First-principles data

DFT (r2SCAN) predicts that Hf₃Pb₄O₁₀ (I4/mmm) has a unit-cell volume of 494.9 Å³ and a number of formula units Z of 2.
PBE+U predicts that Li2ZnCrF7 (Ima2) has a unit cell volume of 554.0 Å³ and a number of atoms in the cell of 44.
DFT (PBEsol) predicts that TaNbW2 (P2/m) has a conventional cell volume of 65.83 Å³ and a number of formula units Z of 1.
r2SCAN+rVV10 predicts that Sn₂InRbTe₆ (P-31m) has a volume of the unit cell (10 atoms) of 398.7 Å³ and a volume per atom of 39.87 Å³.
DFT (r2SCAN) gives V₂PdS₄ (C2/m) a cell volume of 231.8 Å³ and a number of formula units Z of 2.
MACE-MPA-0 (machine-learned potential) predicts that Mg₂CaSrO₈ (P-1) has a cell volume V of 144.1 Å³, a number of atoms in the cell of 12 and a volume per atom of 12.01 Å³.
DFT (r2SCAN) gives InGeO₃ (P-31m) a conventional cell volume (10 atoms) of 146.5 Å³ and a volume per atom of 14.65 Å³.
PET-OMat-S (machine-learned potential) predicts that Ga₂Pu (Fd-3m) has a volume of the unit cell (Z = 8) of 466.4 Å³ and a volume per atom of 19.43 Å³.